Calculated properties

Q: What does r2SCAN meta-GGA give for Sr2Zn3Al (Fmmm)?
A: The luminous transmittance T_lum for a 10 nm thin film is 59 %, the width of the hyperbolic frequency range is 0.00 eV and the interband ε2 averaged over 800–2500 nm is 32.

Q: What does SevenNet-0 (machine-learned potential) give for CrTe2 (Pa-3)?
A: The volume is 25 Å³/atom.

Q: What does r2SCAN+rVV10 give for LiTc2Br8 (P1)?
A: The calculated smallest direct band-gap energy Eg,dir is 0.65 eV.

Task: estimate the optB88-vdW result for SrMg6Al2 (P4/mmm).
Answer: density of electronic states g(E) within roughly 0.4 eV on either side of the Fermi level 0.419 states/eV per atom

Task: estimate the r2SCAN meta-GGA result for Sr3Zn4Ga4 (Immm).
Answer: mean Sr Bader volume 19.9 Å^3, mean Zn Bader volume 21.8 Å^3 and mean Ga Bader volume 26.0 Å^3

Task: estimate the r2SCAN meta-GGA result for YMn2Cm2O4NCl2 (P-4m2).
Answer: formation energy per atom -2.5 eV per atom

Q: What does r2SCAN meta-GGA give for Sr2RhInN (P4/mmm)?
A: The worst-axis resistivity scaling figure of merit ρ0 × λ is 15.8 ×10⁻¹⁶ Ω m².

Q: What does r2SCAN meta-GGA give for Cs2ZnOs(CN)6 (Fm-3m)?
A: The shear modulus μ is 10.1 GPa, the modulus of elasticity in tension is 28.9 GPa, the Poisson coefficient is 0.43, the crystal density is 3.76 g/cm3, the bulk modulus under hydrostatic loading is 64.2 GPa and the elastic anisotropy index Aᵁ is 7.1.

Task: estimate the r2SCAN+rVV10 with HSE06 band edges result for Li_Zn in ordered Cd0.5Zn0.5Se (Pmn2_1).
Answer: E(-/0) - E_VBM 0.07 eV and E_CBM - E(-/0) 1.78 eV

Q: What does r2SCAN meta-GGA give for YRuIr2B (P4/mmm)?
A: The ωp is 4.38 eV, the root mean square (RMS) electron velocity on the Fermi surface is 5.82 ×10⁵ m/s, the figure of merit ρ0λ is 15.3 ×10⁻¹⁶ Ω m², the min. plasma freq. is 4.07 eV, the largest intraband plasma frequency is 4.95 eV and the product of bulk resistivity and mean free path (ρ0λ) along the optimal axis is 12.3 ×10⁻¹⁶ Ω m².

Q: What does r2SCAN+D4 give for a two-dimensional (2D) nanosheet of ZnB2C8N8 (P-3m1) (2 layers)?
A: The calculated smallest direct gap is 5.362 eV.

Q: What does DFT (PBEsol) give for CaPd2AsP3 (Imm2) (-1.2% biaxial strain in the (001) plane)?
A: The lowest optical phonon frequency at Γ (imaginary shown as negative) is 46.68 cm^-1.

Task: estimate the r2SCAN+rVV10 result for C16H11F3O (P-1).
Answer: effective electron mass at 16° to the [110] direction 3.7 m_0 and electron effective mass in a direction tilted 22 degrees from the a axis 14 m_0

Q: What does r2SCAN meta-GGA give for Pd2ZnIn (Fm-3m)?
A: The elastic stiffness constant C11 is 155 GPa, the elastic stiffness constant C12 is 141 GPa and the elastic stiffness constant C44 is 58.7 GPa.

Task: estimate the PET-MAD-S 1.6 (machine-learned potential) result for KNa2As (R3m).
Answer: bulk modulus K 15 GPa

Q: What does r2SCAN+rVV10 give for La6SiSb2S3 (C2/m)?
A: The La 5d PDOS per atom integrated over occupied states is 2.0, the La 4f PDOS per atom integrated over occupied states is 0.2, the occupied La 4f band center relative to the Fermi level is -2.04 eV, the Si 3p PDOS per atom integrated over occupied states is 3.0, the occupied Si 3p band center relative to the Fermi level is -1.24 eV and the Sb 5s PDOS per atom integrated over occupied states is 1.4.